Simulation summary

Ga2Si2O7 (space group P21/c, No. 14), temp. 600 K | r2SCAN | frequency at which the normalised accumulated lattice thermal conductivity reaches 50%: 67 cm⁻¹ | frequency at which the normalised accumulated lattice thermal conductivity reaches 90%: 205 cm⁻¹
CuTiF6 (space group P-1), at 300 K | r2SCAN | frequency at which the normalised accumulated lattice thermal conductivity reaches 50%: 66 cm⁻¹ | frequency at which the normalised accumulated lattice thermal conductivity reaches 90%: 361 cm⁻¹
Cd2Si2AsP3 (space group C2, No. 5), temp. 600 K | r2SCAN | frequency at which the normalised accumulated lattice thermal conductivity reaches 50%: 33 cm⁻¹ | frequency at which the normalised accumulated lattice thermal conductivity reaches 90%: 81 cm⁻¹
In3AlSb4 (space group P-43m, No. 215), temp. 300 K | r²SCAN+rVV10 | frequency at which the normalised accumulated lattice thermal conductivity reaches 50%: 31 cm⁻¹ | frequency at which the normalised accumulated lattice thermal conductivity reaches 90%: 64 cm⁻¹
CsMn(CN)3 (space group Fm-3m, No. 225), temp. 600 K | r2SCAN | frequency at which the normalised accumulated lattice thermal conductivity reaches 50%: 115 cm⁻¹
SrMg3TiN4 (space group Cm), at 300 K | r2SCAN | frequency at which the normalised accumulated lattice thermal conductivity reaches 50%: 86 cm⁻¹ | frequency at which the normalised accumulated lattice thermal conductivity reaches 90%: 317 cm⁻¹
Zn2Mn3O8 (space group P63mc, No. 186), temp. 300 K | r²SCAN+U | frequency at which the normalised accumulated lattice thermal conductivity reaches 50%: 79 cm⁻¹ | frequency at which the normalised accumulated lattice thermal conductivity reaches 90%: 242 cm⁻¹
SrCaS2 (space group P4/nmm, No. 129), temp. 300 K | r²SCAN+rVV10 | frequency at which the normalised accumulated lattice thermal conductivity reaches 50%: 73 cm⁻¹ | frequency at which the normalised accumulated lattice thermal conductivity reaches 90%: 146 cm⁻¹
CoPt3 (space group Pm-3m), at 300 K | r2SCAN | frequency at which the normalised accumulated lattice thermal conductivity reaches 50%: 64 cm⁻¹ | frequency at which the normalised accumulated lattice thermal conductivity reaches 90%: 140 cm⁻¹
K2NaInAs2 (space group Ibam, No. 72), temp. 300 K | r²SCAN+rVV10 | frequency at which the normalised accumulated lattice thermal conductivity reaches 50%: 38 cm⁻¹ | frequency at which the normalised accumulated lattice thermal conductivity reaches 90%: 105 cm⁻¹
AgCuAl2Te4 (space group I-4, No. 82), temp. 300 K | r²SCAN+rVV10 | frequency at which the normalised accumulated lattice thermal conductivity reaches 50%: 25 cm⁻¹ | frequency at which the normalised accumulated lattice thermal conductivity reaches 90%: 75 cm⁻¹
β-LaB5O9, temp. 600 K | r2SCAN | frequency at which the normalised accumulated lattice thermal conductivity reaches 50%: 68 cm⁻¹ | frequency at which the normalised accumulated lattice thermal conductivity reaches 90%: 558 cm⁻¹